DFT results

PdGeF6 (R-3, no. 148) was studied in r2SCAN, where its mean net atomic charge of Pd from Bader analysis equals 1.43 e, its mean net atomic charge of Ge from Bader analysis equals 2.81 e and its mean net atomic charge of F from Bader analysis equals -0.71 e.

SrIrZnSn2 (P4/nmm, no. 129) was studied in r2SCAN, where its mean net atomic charge of Sr from Bader analysis equals 1.42 e, its mean net atomic charge of Ir from Bader analysis equals -1.47 e, its mean net atomic charge of Zn from Bader analysis equals -0.08 e and its mean net atomic charge of Sn from Bader analysis equals 0.06 e.

Co5Ga3Ge2 (Cmcm, no. 63) was studied in r2SCAN, where its mean net atomic charge of Co from Bader analysis equals -0.18 e, its mean net atomic charge of Ga from Bader analysis equals 0.31 e and its mean net atomic charge of Ge from Bader analysis equals -0.02 e.

Within r2SCAN, FeRh12Pt3 (P4/mmm) is found to have a mean net atomic charge of Fe from Bader analysis of 0.78 e, a mean net atomic charge of Rh from Bader analysis of 0.01 e and a mean net atomic charge of Pt from Bader analysis of -0.30 e.